Simulation summary

According to PET-OMATPES (a learned potential that was trained on r²SCAN), at its own relaxed structure and not DFT's, NbAu2 (P6/mmm) has a volume of the unit cell of 51.96 Å³ and a number of atoms in the cell of 3.
According to vdW-DF3-opt2, NaHgPbSb (F4̄3m, #216) has a cell volume (Z = 4) of 448.7 Å³.